Mg3Sr2F10 (No. 12) / r2SCAN (remark: has imaginary modes) / most imaginary phonon frequency: -95 1/cm / frequency of the highest phonon mode: 608 1/cm / highest zone-center longitudinal optical phonon frequency: 608 1/cm
Mo2WSe6 (No. 156) / HSE06 / theoretical Eg^dir: 1.69 eV / bandgap calculated with spin–orbit coupling (SOC): 1.31 eV / theoretical minimum direct band gap with spin-orbit coupling: 1.37 eV
PrKSiS4 (No. 4) / r2SCAN and r2SCAN+rVV10 (remark: signs depend on the cell's orientation) / r32^ion: 0.86 pm/V / r12^ion: 0.95 pm/V / r52^ion: -0.63 pm/V / r22^ion: -0.24 pm/V / r43^ion: 0.07 pm/V / r61^ion: -0.04 pm/V
AlB2-type ZrB2, +6.75% [11-20]/[1-100] shear strain / rev-vdW-DF2 / density of electronic states g(E) within roughly 0.2 eV on either side of the Fermi level: 0.100 states/eV per atom / energy relative to the unstrained structure: 37.31 meV/atom / shear component of the stress tensor: 17.14 GPa
MgTiN2 (I41/amd) / r2SCAN / B/G: 1.34 / longitudinal sound velocity: 10.4 km s⁻¹ / sound velocity vT (shear mode): 6.34 km s⁻¹ / average speed of sound: 7.00 km s⁻¹ / characteristic Debye temperature Θ: 978 K / κ_min: 2.8 W/mK
CsCoCl3·2H2O (Pcca) / HSE06 / maximum absolute local magnetic moment on Co (atomic-sphere integration): 2.62 μ_B; vs measured: ordered moment = 2.5 μB (for Co, neutron scattering)
(001) FeAs4 surface (No. 12), 13.9 Å thin film / PBEsol / vacuum work function: 4.8 eV
Rb2Tl3PuO6 (C2/m) / r2SCAN+U / hull distance: 49 meV/atom / calculated density: 7.63 g cm⁻³
HoAuGe (P63mc) / r2SCAN / imaginary part of the interband dielectric function at 0.5 eV: 13 / imaginary part of the interband dielectric function at 0.75 eV: 14 / imaginary part of the interband dielectric function at 1 eV: 11 / imaginary part of the interband dielectric function at 1.25 eV: 13 / imaginary part of the interband dielectric function at 1.5 eV: 16 / imaginary part of the interband dielectric function at 2 eV: 31
B2 GaCo (No. 221) / PBEsol+DMFT / largest lasting magnetic moment of any d shell in the paramagnetic regime: 0.216 μ_B / max. d-shell μ_inst: 1.371 μ_B
Cu6AgNi (No. 10) / r2SCAN / a-axis length: 4.422 Å / length of lattice vector b: 2.612 Å / unit-cell edge length c: 8.522 Å / calculated density: 9.419 g cm⁻³ / average nearest-neighbor distance ⟨dNN⟩: 2.503 Å / lattice parameter β (conventional cell): 101.1 degrees
EuNi (Cmcm) / PBEsol / calculated density: 8.386 g cm⁻³ / average nearest-neighbor distance ⟨dNN⟩: 2.634 Å / a-axis length: 3.991 Å / length of lattice vector b: 10.41 Å / unit-cell edge length c: 4.016 Å / average Ni-site bond length (9 nearest neighbors): 2.831 Å
Zn17Y2 (No. 166) / r2SCAN / real part of the relative permittivity at 633 nm: 0.75 / absorptive part ε2 of the complex permittivity for 633 nm light: 29
monoclinic HfO2, Al_Hf-Mg_Hf / PBE0 (remark: the host may rearrange around Al_Hf–Mg_Hf(-1)) / Eb for Al_Hf′ + Mg_Hf^× ⇌ (Al_Hf–Mg_Hf)′ (energy cost of separating the pair): 1.10 eV
Bi(0001) on TaN-ended Ta2N(10−11) (ε-Fe2N structure) / r2SCAN+rVV10 / work of separation W_sep: 1.36 J/m^2 / adhesion work (no more than twice the surface energy of the metal): 0.62 J/m^2 / wetting angle: 0 degrees / interfacial separation: 1.96 Å
MgIn2SnAs4 (I-42m) / r2SCAN+rVV10 / cv at 298 K: 0.279 J g⁻¹ K⁻¹
(101) CuAg2AsSe4 surface (No. 82), Ag termination above Se, Ag, Se and As / r2SCAN+rVV10 / vacuum work function: 4.3 eV
V4Ce3CaO16 (No. 115) / HSE06 / theoretical band-gap energy: 0.0 eV
BiNiO5As (No. 2) / HSE06 / maximum absolute local magnetic moment on Ni (atomic-sphere integration): 1.73 μ_B
Ti2LaNaO6 (No. 123), under biaxial strain of +2% in the (100) plane, other dimensions fixed / r2SCAN / average nearest-neighbor distance ⟨dNN⟩: 2.112 Å / shortest La–neighbor distance in the first coordination shell: 2.683 Å / longest La bond length in the first coordination shell: 2.761 Å
SnGaO2 (No. 166) / r2SCAN / electric field gradient Vzz at Ga: 3.72 ×10²¹ V/m² / EFG asymmetry parameter η at the Ga site: 0.00 / modulus of the gallium nuclear quadrupole coupling e²Qq/h: 15.4 MHz / highest Ga NQR frequency: 7.69 MHz / electric field gradient Vzz at Sn: 18.9 ×10²¹ V/m² / EFG asymmetry parameter η at the Sn site: 0.00
Mn2PbRbCl8 (No. 147) / r2SCAN+U+rVV10 / net spin moment: 0.8 μB/atom
FeB-type TiB, at 300 kelvin / r2SCAN / median MFP of heat-carrying phonons: 250 nm / median heat-carrier speed: 5.9 km s⁻¹ / median τph (heat carriers): 45 ps
RuIrPd2 (R3m) / r2SCAN / average interband contribution to Im(ε) in the 800–2500 nm range: 73